Computed values

formula, symmetry, functional, static relative permittivity
La2ZnIrO6, P21/c, PBEsol+U, 24.1
Zr3GeO8, "I-42m, tetragonal", r2SCAN meta-GGA, 23.1
Ga2GeTe, "I-42d, tetragonal", r2SCAN meta-GGA, 16.5
digallium tetrachloride, "Pnna, orthorhombic", r2SCAN and r2SCAN+rVV10, 17.7